DFT results

Crystal & Symmetry & Method & Result \\
\hline
Mg₁₄ZrZn & #187 & r²SCAN & ρλ product along the least favorable axis 27.1 ×10⁻¹⁶ Ω m² \\
Mg₅ZnIn₆ & #71 & r²SCAN & ρλ product along the least favorable axis 11.0 ×10⁻¹⁶ Ω m² \\
LaAuIn₃ & #107 & r²SCAN & ρλ product along the least favorable axis 53.1 ×10⁻¹⁶ Ω m² \\
SrCuAs₂ & #129 & r²SCAN & ρλ product along the least favorable axis 134 ×10⁻¹⁶ Ω m² \\
ZrTi₄Ni & #123 & r²SCAN & ρλ product along the least favorable axis 16.3 ×10⁻¹⁶ Ω m² \\
Y₆Pd₂Si & #189 & r²SCAN & ρλ product along the least favorable axis 67.3 ×10⁻¹⁶ Ω m² \\
ErPdSi & #59 & r²SCAN & ρλ product along the least favorable axis 41.5 ×10⁻¹⁶ Ω m² \\
YCuAl₃ & #62 & r²SCAN & ρλ product along the least favorable axis 42.4 ×10⁻¹⁶ Ω m² \\
Hf2Zr6Fe & P-62m & r²SCAN & ρλ product along the least favorable axis 48.3 ×10⁻¹⁶ Ω m² \\
MgAu₂Zn₃ & #71 & r²SCAN & ρλ product along the least favorable axis 13.7 ×10⁻¹⁶ Ω m² \\
MgPt₂In & #25 & r²SCAN & ρλ product along the least favorable axis 17.4 ×10⁻¹⁶ Ω m² \\
V₅Ru₄Ir & #123 & r²SCAN & ρλ product along the least favorable axis 24.2 ×10⁻¹⁶ Ω m²; transport spin polarization 8 % \\
Y₈SiSe₃S₃ & #166 & r²SCAN & ρλ product along the least favorable axis 46.9 ×10⁻¹⁶ Ω m² \\
Ca₃Ag₈Ga₃ & #71 & r²SCAN & ρλ product along the least favorable axis 19.7 ×10⁻¹⁶ Ω m² \\
SrMgPd₂Ga & #119 & r²SCAN & ρλ product along the least favorable axis 19.8 ×10⁻¹⁶ Ω m² \\
Ti₆Nb₅Au & #71 & r²SCAN & ρλ product along the least favorable axis 14.3 ×10⁻¹⁶ Ω m² \\
Mg₃Pd₄As & #166 & r²SCAN & ρλ product along the least favorable axis 22.6 ×10⁻¹⁶ Ω m² \\
Ac₂CoRhO₆ & #14 & r²SCAN+U & ρλ product along the least favorable axis 438 ×10⁻¹⁶ Ω m²; transport spin polarization -100 % \\
Au₁₀Ga₂Bi & #2 & r²SCAN & ρλ product along the least favorable axis 19.0 ×10⁻¹⁶ Ω m² \\
Y₂Ga₃Al₃ & #47 & r²SCAN & ρλ product along the least favorable axis 13.3 ×10⁻¹⁶ Ω m² \\
Y₃IrC₄ & #12 & r²SCAN & ρλ product along the least favorable axis 53.9 ×10⁻¹⁶ Ω m² \\
ScZrPSe & #160 & r²SCAN & ρλ product along the least favorable axis 85.8 ×10⁻¹⁶ Ω m² \\
Nb₄RuIr₃ & #47 & r²SCAN & ρλ product along the least favorable axis 7.32 ×10⁻¹⁶ Ω m² \\
Sr3Pd4Sb4 & Immm & r²SCAN+rVV10 & ρλ product along the least favorable axis 45.7 ×10⁻¹⁶ Ω m² \\
MnFe2 & Cmcm & r²SCAN & ρλ product along the least favorable axis 98.6 ×10⁻¹⁶ Ω m² \\
NbW3S8 & Pmm2 & r²SCAN+rVV10 & ρλ product along the least favorable axis 217 ×10⁻¹⁶ Ω m² \\
Zr₅CrSb₂ & #140 & r²SCAN & ρλ product along the least favorable axis 40.8 ×10⁻¹⁶ Ω m² \\
Sc₄Rh₂Pt₃ & #12 & r²SCAN & ρλ product along the least favorable axis 20.3 ×10⁻¹⁶ Ω m² \\
YbPdIn₄ & #63 & r²SCAN & ρλ product along the least favorable axis 23.2 ×10⁻¹⁶ Ω m² \\
Ti2MnFe & P4/mmm & r²SCAN & ρλ product along the least favorable axis 10.7 ×10⁻¹⁶ Ω m²; transport spin polarization -28 % \\
IrGe2 & Cmce & r²SCAN & ρλ product along the least favorable axis 30.0 ×10⁻¹⁶ Ω m² \\
Co₅RhGa₆ & #65 & r²SCAN & ρλ product along the least favorable axis 29.0 ×10⁻¹⁶ Ω m²; transport spin polarization 10 % \\